DFT results

| compound | space group | method | result |
|---|---|---|---|
| NbTaRu₂C₃ | P-1 | PET-OMat-S (machine-learned potential) | unit cell volume (14 atoms) 169.2 Å³; volume per atom 12.08 Å³ |
| ordered Sn₀.₁₂₅Si₀.₈₇₅ | Pm | GFN1-xTB (tight binding) | unit cell volume 183.7 Å³; number of atoms in the cell 8; volume per atom 22.96 Å³ |